DFT (r2SCAN) run on ZrTi2Ni3PdAs4 [Pm, #6] (remark: metallic, and in good metals electrons carry most of the heat) finished: bulk modulus divided by modulus of rigidity = 2.15, v_l = 5.62 km s⁻¹, transverse speed of sound = 3.01 km s⁻¹, mean sound speed = 3.37 km s⁻¹, θ_Debye = 401 K, lower limit of lattice thermal conductivity = 1.0 W/m·K
r²SCAN+U run on HfVF6 [Fm-3m, #225] finished: bulk modulus divided by modulus of rigidity = 2.34, v_l = 5.56 km s⁻¹, transverse speed of sound = 2.90 km s⁻¹, mean sound speed = 3.24 km s⁻¹, θ_Debye = 376 K, lower limit of lattice thermal conductivity = 0.96 W/m·K
DFT (r2SCAN) run on SrScZn2 [P4/mmm, #123] (remark: metallic, and in good metals electrons carry most of the heat) finished: bulk modulus divided by modulus of rigidity = 1.72, v_l = 4.24 km s⁻¹, transverse speed of sound = 2.43 km s⁻¹, mean sound speed = 2.70 km s⁻¹, θ_Debye = 282 K, lower limit of lattice thermal conductivity = 0.63 W/m·K
DFT (r2SCAN) run on YNi9In2 [P4/mbm] (remark: metallic, and in good metals electrons carry most of the heat) finished: bulk modulus divided by modulus of rigidity = 2.27, v_l = 5.33 km s⁻¹, transverse speed of sound = 2.81 km s⁻¹, mean sound speed = 3.14 km s⁻¹, θ_Debye = 394 K, lower limit of lattice thermal conductivity = 1.1 W/m·K
r²SCAN+rVV10 run on SnGeTe2 [Pm, #6] finished: bulk modulus divided by modulus of rigidity = 1.54, v_l = 3.27 km s⁻¹, transverse speed of sound = 1.93 km s⁻¹, mean sound speed = 2.14 km s⁻¹, θ_Debye = 205 K, lower limit of lattice thermal conductivity = 0.41 W/m·K
r²SCAN+rVV10 run on AgAlSe2 [P42/m] finished: bulk modulus divided by modulus of rigidity = 2.34, v_l = 2.36 km s⁻¹, transverse speed of sound = 1.23 km s⁻¹, mean sound speed = 1.38 km s⁻¹, θ_Debye = 135 K, lower limit of lattice thermal conductivity = 0.29 W/m·K
r²SCAN+rVV10 run on NH4Li(H2PO4)2 [P2_1/c, #14] finished: bulk modulus divided by modulus of rigidity = 2.21, v_l = 5.27 km s⁻¹, transverse speed of sound = 2.80 km s⁻¹, mean sound speed = 3.13 km s⁻¹, θ_Debye = 451 K, lower limit of lattice thermal conductivity = 1.4 W/m·K
DFT (r2SCAN) run on Ca2Rh12Ge7 [P-6, #174] (remark: metallic, and in good metals electrons carry most of the heat) finished: bulk modulus divided by modulus of rigidity = 2.68, v_l = 5.34 km s⁻¹, transverse speed of sound = 2.66 km s⁻¹, mean sound speed = 2.99 km s⁻¹, θ_Debye = 356 K, lower limit of lattice thermal conductivity = 0.95 W/m·K
DFT (r2SCAN) run on ZrW3Fe8 [P3m1] (remark: metallic, and in good metals electrons carry most of the heat) finished: bulk modulus divided by modulus of rigidity = 1.80, v_l = 5.36 km s⁻¹, transverse speed of sound = 3.03 km s⁻¹, mean sound speed = 3.37 km s⁻¹, θ_Debye = 422 K, lower limit of lattice thermal conductivity = 1.1 W/m·K
DFT (r2SCAN) run on Zr4Ir [I4/m, #87] (remark: metallic, and in good metals electrons carry most of the heat) finished: bulk modulus divided by modulus of rigidity = 2.47, v_l = 4.47 km s⁻¹, transverse speed of sound = 2.29 km s⁻¹, mean sound speed = 2.56 km s⁻¹, θ_Debye = 277 K, lower limit of lattice thermal conductivity = 0.66 W/m·K
DFT (r2SCAN) run on Mn3Si4 [I4/mmm, #139] (remark: metallic, and in good metals electrons carry most of the heat) finished: bulk modulus divided by modulus of rigidity = 2.65, v_l = 7.59 km s⁻¹, transverse speed of sound = 3.80 km s⁻¹, mean sound speed = 4.27 km s⁻¹, θ_Debye = 574 K, lower limit of lattice thermal conductivity = 1.7 W/m·K
r²SCAN+rVV10 run on C4H5CdN2O4P [P21/c] finished: bulk modulus divided by modulus of rigidity = 2.02, v_l = 4.12 km s⁻¹, transverse speed of sound = 2.25 km s⁻¹, mean sound speed = 2.51 km s⁻¹, θ_Debye = 339 K, lower limit of lattice thermal conductivity = 0.99 W/m·K
DFT (r2SCAN) run on HfNbCAs [P-3m1, #164] (remark: metallic, and in good metals electrons carry most of the heat) finished: bulk modulus divided by modulus of rigidity = 1.50, v_l = 6.16 km s⁻¹, transverse speed of sound = 3.66 km s⁻¹, mean sound speed = 4.06 km s⁻¹, θ_Debye = 490 K, lower limit of lattice thermal conductivity = 1.2 W/m·K
DFT (r2SCAN) run on Fe2Ge [P-3m1] (remark: metallic, and in good metals electrons carry most of the heat) finished: bulk modulus divided by modulus of rigidity = 4.82, v_l = 4.68 km s⁻¹, transverse speed of sound = 1.89 km s⁻¹, mean sound speed = 2.14 km s⁻¹, θ_Debye = 275 K, lower limit of lattice thermal conductivity = 0.88 W/m·K
DFT (r2SCAN) run on CaLaNi4Ge4 [P4/mmm] (remark: metallic, and in good metals electrons carry most of the heat) finished: bulk modulus divided by modulus of rigidity = 2.45, v_l = 4.82 km s⁻¹, transverse speed of sound = 2.48 km s⁻¹, mean sound speed = 2.78 km s⁻¹, θ_Debye = 323 K, lower limit of lattice thermal conductivity = 0.83 W/m·K
DFT (r2SCAN) run on KSi2P3 [C2/c] finished: bulk modulus divided by modulus of rigidity = 1.75, v_l = 5.94 km s⁻¹, transverse speed of sound = 3.38 km s⁻¹, mean sound speed = 3.76 km s⁻¹, θ_Debye = 396 K, lower limit of lattice thermal conductivity = 0.88 W/m·K